Calculated properties

compound, symmetry, experiment, theory, result
Tc2SeS3, #2, -, r2SCAN+rVV10, computed lowest direct bandgap 0.95 eV
PbGeO4, P2/c, -, DFT-HSE06, computed lowest direct bandgap 1.68 eV
KSnIO6, #149, -, DFT-HSE06, computed lowest direct bandgap 4.32 eV; computed Eg^SOC 4.23 eV; computed Eg^dir (with SOC) 4.33 eV
cubic antiperovskite K3AuO, -, -, r2SCAN+rVV10, computed lowest direct bandgap 0.71 eV; computed Eg^SOC 0.58 eV
Sc2GeSe4, #166, -, DFT-HSE06, computed lowest direct bandgap 1.85 eV
pyrochlore Pb2Os2O7, -, -, DFT-HSE06, computed lowest direct bandgap 0.18 eV
BaAgBr3, C2/m, -, DFT-HSE06, computed lowest direct bandgap 4.07 eV; computed Eg^SOC 4.03 eV
Ag2Pb5Cl12, #12, -, r2SCAN+rVV10, computed lowest direct bandgap 2.50 eV; computed Eg^SOC 1.71 eV
C9H11ClFNPd, P-1, -, DFT-HSE06, computed lowest direct bandgap 4.23 eV; computed Eg^SOC 4.14 eV
rutile TiO2, #136, smallest direct gap 3.2 eV (rutile), B3LYP, computed lowest direct bandgap 3.66 eV
CuGa3As2Te2, #115, -, DFT-HSE06, computed lowest direct bandgap 0.84 eV; calculated density 5.59 g/cm^3; ΔE vs. competing phases 17 meV atom⁻¹
GaNH2, P3m1, -, r2SCAN+rVV10, computed lowest direct bandgap 3.91 eV